magnesium zirconium nitride Mg3Zr4N7 [R3] | r2SCAN | B_0: 210 GPa
tungsten titanium carbide WTiC2 [P31m], Mn_{Ti} (3-fold site), 1 in 9 | LDA | density of states within about 0.4 eV of the Fermi energy: 0.468 states/eV per atom
Ir4Zn5 [I4/mmm] | PET-OMat-S (machine-learned potential) | ΔH_f: -0.13 eV/atom
SnGe3S4 [Pm] | r²SCAN+rVV10 and r²SCAN | α_e: 0.613 | conduction-band polaron binding energy: 21 meV | electron polaron effective mass: 0.56 m₀ | Fröhlich α (holes): 0.731 | hole-polaron binding energy E_b: 25 meV | polaron mass for holes: 0.76 m₀
MgZn4Se5 [I-4m2], -1.5% biaxial strain in the (001) plane | PBEsol | static dielectric constant κ: 9.5
PdSiSe3 [C2/m], H_{i} | r²SCAN+rVV10, against HSE06's band edges | min(E_T − E_V, E_C − E_T) for the deepest defect level: 0.51 eV | depth of the donor charge transition level from the CBM: 0.51 eV | E_A − E_V: 1.72 eV | E_f(H_i⁺, E_F = E_VBM): 0.26 eV
zinc beryllium sulfide Zn4BeS5 [I-4m2], at 600 K | r2SCAN | phonon thermal conductivity (κ_ph): 8.3 W/(m K) | κ_lat without phonon-isotope scattering: 8.5 W/(m K) | lattice thermal conductivity of a polycrystal with 100 nm grains: 4.2 W/(m K) | thermal diffusivity of the lattice: 3.8 mm²/s | constant-volume heat capacity: 2.16 MJ/(m³ K) | specific-heat-weighted anharmonic phonon linewidth in percent of frequency: 2.9
intermetallic Sc3Pd4In2 [P-3m1] | r2SCAN | mean net atomic charge of Sc from Bader analysis: 1.54 e | mean net atomic charge of Pd from Bader analysis: -1.15 e | mean net atomic charge of In from Bader analysis: -0.01 e